DFT results

Q: What does r2SCAN+rVV10 give for RbCeAgSe3 in Cmcm?
A: The cell volume per atom is 28.6 Å^3/atom.

Q: What does DFT-HSE06 give for Hg2Zn3S5 in R3m (-3% strain applied along the [1-100] axis)?
A: The computed VBM–CBM gap is 1.53 eV.